Computed values

With DFT-PBEsol, we obtain for ZrTiSn in I4/mmm, No. 139 (remark: doubtful) a total spin moment per formula unit of 0.26 μB.
Calculations on ScCo$_{2}$In in Pmma, No. 51 with DFT (r2SCAN) yield a total spin moment per formula unit of 0.00 μB.
With DFT (r2SCAN), we obtain for MgPdAg$_{4}$Zn$_{4}$ in R$\bar{3}$m, No. 166 a total spin moment per formula unit of 0.00 μB.
With r2SCAN+U, we obtain for o-thulium manganite (remark: 4f moments left out) a total spin moment per formula unit of 4.0 μB.
Calculations on Rb$_{2}$UIBr$_{5}$ in Cm, No. 8 with r2SCAN+U yield a total spin moment per formula unit of 2.00 μB.
With rev-vdW-DF2, we obtain for NaNbOCl$_{4}$ in P1, No. 1 a total spin moment per formula unit of 0.00 μB.
With DFT (r2SCAN), we obtain for CsIr2P2 in I4/mmm a total spin moment per formula unit of 0.00 μB.
Calculations on Cr$_{3}$V$_{2}$Si$_{3}$ in Ibam, No. 72 with DFT-PBE yield a total spin moment per formula unit of 0.00 μB.
With DFT (r2SCAN), we obtain for Tl$_{7}$Se$_{8}$ in Fm$\bar{3}$m, No. 225 a total spin moment per formula unit of 0.00 μB.
With r2SCAN+U, we obtain for ScAlO$_{3}$ (scandium aluminate) in P6$_{3}$cm, No. 185 a total spin moment per formula unit of 0.00 μB.
With AM05, we obtain for NpB$_{2}$ (neptunium diboride) in P6/mmm, No. 191 a total spin moment per formula unit of 0.00 μB.
With DFT (r2SCAN), we obtain for KBeB$_{3}$N$_{4}$ in Pmma, No. 51 a total spin moment per formula unit of 0.00 μB.
Calculations on 1T-palladium disulfide with optB86b-vdW yield a total spin moment per formula unit of 0.00 μB.
Calculations on NiPtO$_{2}$ in R$\bar{3}$m, No. 166 with DFT (r2SCAN) yield a total spin moment per formula unit of 1.03 μB.
With DFT-PBEsol, we obtain for LiLaPd$_{2}$ in Fm$\bar{3}$m, No. 225 a total spin moment per formula unit of 0.00 μB.
With DFT (r2SCAN), we obtain for Li$_{5}$ZnTl in R3m, No. 160 a total spin moment per formula unit of 0.00 μB.
Calculations on Na$_{3}$FeP$_{2}$ in Ibam, No. 72 with DFT-PBE yield a total spin moment per formula unit of 0.00 μB.
Calculations on CsK$_{2}$Yb(PO$_{4}$)$_{2}$ in P$\bar{3}$m1, No. 164 with DFT (r2SCAN) yield a total spin moment per formula unit of 1.00 μB.
Calculations on LiGdSe2 in I41/amd with DFT (r2SCAN) yield a total spin moment per formula unit of 0.00 μB.
Calculations on Zn$_{2}$VO$_{4}$ in Imma, No. 74 with hybrid DFT (HSE06) yield a total spin moment per formula unit of 0.00 μB.
Calculations on La$_{2}$YCl$_{9}$ in P6$_{3}$, No. 173 with DFT (r2SCAN) yield a total spin moment per formula unit of 0.00 μB.
With DFT (r2SCAN), we obtain for ScMgNi$_{5}$ in P1, No. 1 (remark: the magnetic order is undecided) a total spin moment per formula unit of 1.08 μB.
Calculations on RbTcN$_{2}$ in Cmce, No. 64 with DFT (r2SCAN) yield a total spin moment per formula unit of 0.00 μB.
With HSE06+D3, we obtain for Ti$_{13}$P$_{2}$S$_{27}$ in P3, No. 143 a total spin moment per formula unit of 0.00 μB.